TiCrBiO6 (space group P4_2nm), at T = 300 K / r2SCAN+U / median free path (heat carriers): 64 nm / median speed (heat carriers): 3.4 km/s / median lifetime (heat carriers): 17 ps
Ga2Mo (space group P6_222), (0001)-plane biaxial strain: -1.5% / DFT-PBEsol / density of states within about 0.4 eV of the Fermi level: 0.467 states/eV per atom / energy relative to the unstrained cell: 8.506 meV/atom / mean in-plane stress, positive in tension: -5.145 GPa
ZnFe4Zr5 (space group P4/mmm) / DFT (r2SCAN) / reflectance (450 nm): 53 % / reflectance (550 nm): 52 % / reflectance (633 nm): 53 % / reflectance (650 nm): 54 %
MnNb3P6O24 (space group P1) / r2SCAN+U / energy above hull: 0.0 meV/atom / density: 3.14 g/cm³
Sn2Ca5Te2 (space group Cmce) / r2SCAN+rVV10 / field gradient Vzz (Sn): 22.7 ×10²¹ V/m² / field gradient's asymmetry (Sn): 0.07 / field gradient Vzz (Te): -3.73 ×10²¹ V/m² / field gradient's asymmetry (Te): 0.01
Mo7Hf2Dy2O28 (space group C2/c) / DFT (r2SCAN) / mean electron mass: 4.20 m_e
AuLaSrS3 (space group Cmcm) / r2SCAN shifted to the HSE06 gap / computed onset above band gap: 0.07 eV / onset of direct absorption at 10 per μm: 3.30 eV / direct absorption at 589 nm: 0.00 per μm / efficiency of an ideal solar cell 0.5 μm thick by direct absorption: 10.4 %
kyanite-type Al2GeO5, N(O) defect, Wyck. 2i, x/a = 0.25, y/b = 0.51, z/c = 0.73 / r2SCAN with HSE06 band edges (remark: further charges may be stable) / transition level above valence band (0/-1): 3.12 eV / transition level below conduction band (0/-1): 2.92 eV
orthorhombic Si2CN4(100) on a face-centered cubic Pd(111) substrate / r2SCAN+rVV10 (remark: this method missed its lab check) / electronic permittivity of the film along the normal: 2.89
SnW3V2 (space group Cmmm) / DFT (r2SCAN) / energy of formation: 0.22 eV/atom
Pt9NiNb2 (space group P4/mmm) / DFT (r2SCAN) / net moment: 0.00 μB/atom
ZnMg8N6 (space group P6_3/mcm) / DFT (r2SCAN) / bulk over shear modulus: 1.54 / longitudinal sound speed: 8.57 km/s / transverse sound speed: 5.06 km/s / mean sound speed: 5.61 km/s / Debye temperature: 721 K / minimum lattice thermal conductivity: 1.9 W/(m K)
SnPb3SeS3 (space group Cm) / PET-OMat-S (machine-learned potential) / energy of formation: -0.52 eV/atom
Sr3Fe2PtO9 (space group P-3m1) / r2SCAN+U (remark: metallic, and in good metals electrons carry most of the heat) / bulk over shear modulus: 2.00 / longitudinal sound speed: 6.31 km/s / transverse sound speed: 3.46 km/s / mean sound speed: 3.85 km/s / Debye temperature: 502 K / minimum lattice thermal conductivity: 1.4 W/(m K)
InPdMgY (space group F-43m) / DFT (r2SCAN) / electrons per atom (filled shells, Y 4d): 2.3 / band centre from the Fermi level (filled shells, Y 4d): -2.04 eV / electrons per atom (filled shells, Pd 4d): 9.4 / band centre from the Fermi level (filled shells, Pd 4d): -2.77 eV / electrons per atom (filled shells, In 5s): 1.3 / band centre from the Fermi level (filled shells, In 5s): -5.77 eV
MgBi2O5 (space group Pbca) / DFT (r2SCAN) / field gradient Vzz (Mg): -1.56 ×10²¹ V/m² / field gradient's asymmetry (Mg): 0.80 / quadrupole coupling size (Mg): 7.52 MHz / highest NQR line (Mg): 2.06 MHz